First-principles data

crystal  symmetry  system  functional  remark  result
H4PbNCl3  R3  at a pressure of 4 GPa  GGA-PBEsol  -  softest optical mode frequency at q = 0 (negative if unstable) 61.59 cm⁻¹; ⟨ε∞⟩ 3.942; orientationally averaged refractive index in the long-wavelength limit 1.986; double refraction (ne − no) 0.113
hexagonal WC  P-6m2  -  r2SCAN meta-GGA  -  temperature coefficient of resistivity at room temperature 0.53 % per K; electrical resistivity at 77 K 0.82 uOhm cm; 8 nm wire resistivity at room temperature along the best of three axes 40 uOhm cm; 300 K current-weighted mean free path of conduction electrons 25 nm; Drude momentum relaxation time at room temperature 39 fs; electronic contribution to the thermal conductivity at room temperature (Wiedemann–Franz law) 57 W/(m K)
RbCaZnF6  Imma  -  HSE06 hybrid DFT  -  highest Zn on-site moment magnitude within atom-centered spheres 0.30 μ_B; highest F on-site moment magnitude within atom-centered spheres 0.17 μ_B
lithium praseodymium germanide Li2Pr2Ge3  Cmcm  neutral praseodymium-site vacancy, 4c site (0, 0.34, 0.25), under Pr-rich conditions  r2SCAN meta-GGA  -  formation energy without structural relaxation 3.98 eV
barium strontium oxide BaSr2O3  Immm  -  r2SCAN meta-GGA  -  shear modulus 49 GPa; tensile modulus 124 GPa
Nb6C5O  C2/m  -  r2SCAN meta-GGA  -  interband part of Im ε(ω) at a photon energy of 0.5 eV 98; interband part of Im ε(ω) at a photon energy of 0.75 eV 60; interband part of Im ε(ω) at a photon energy of 1 eV 45; interband part of Im ε(ω) at a photon energy of 1.25 eV 39; interband part of Im ε(ω) at a photon energy of 1.5 eV 29; interband part of Im ε(ω) at a photon energy of 2 eV 18
Sb2SeS2  Pnma  -  r2SCAN+rVV10  has imaginary modes  largest imaginary phonon frequency -111 cm⁻¹; highest phonon frequency ω_max 308 cm⁻¹
La2NI2Br  C2/m  -  HSE06 hybrid DFT  -  calculated band gap energy Eg of the free-standing monolayer 2.67 eV
orthorhombic strontium zirconate  Pnma  oxygen diffusion via vacancies, ion charge: -2, path: the easiest  r2SCAN on a learned potential's paths  -  migration barrier 0.59 eV
intermetallic CaPtZn3  Cmcm  -  r2SCAN meta-GGA  -  Ca 3d projected DOS at the Fermi level (states/eV per Ca atom) 0.41; Pt 5d projected DOS at the Fermi level (states/eV per Pt atom) 0.15; Zn 3d projected DOS at the Fermi level (states/eV per Zn atom) 0.007
strontium tin fluoride SrSnF6  R-3  fixed BaSnF6 cell  SOGGA11  doubtful  calculated band gap Eg 4.9 eV
Zr3Pd3Bi4  I-43d  -  r2SCAN meta-GGA  -  elastic constant C11 169 GPa; elastic constant C12 80.4 GPa; elastic constant C44 41.6 GPa
intermetallic CaZn2Ga  Amm2  -  r2SCAN meta-GGA  -  mean net atomic charge of Ca from Bader analysis 1.35 e; mean net atomic charge of Zn from Bader analysis -0.40 e; mean net atomic charge of Ga from Bader analysis -0.56 e
MgPtF6  Fm-3m  -  DD-RSH-CAM with spin-orbit coupling  -  calculated difference between the lowest direct and fundamental band gaps (E_dir − Eg) in DD-RSH-CAM 0.00 eV
a-Al2O3 with a crystalline Ir3Zn overlayer, with 7 O/nm² at the interface  -  -  r2SCAN with HSE06 band edges  a learned potential made the glass; doubtful  ΦBp 2.501 eV
intermetallic Sc4NiIr2  R-3m  -  r2SCAN meta-GGA  -  Drude plasma energy ħΩ_p 4.12 eV; rms Fermi velocity ⟨v_F²⟩^(1/2) 4.83 ×10⁵ m/s; electrical resistivity times electron MFP 14.4 ×10⁻¹⁶ Ω m²; smallest principal plasma frequency 4.11 eV; largest principal value of ωp 4.12 eV; best-axis ρλ 14.2 ×10⁻¹⁶ Ω m²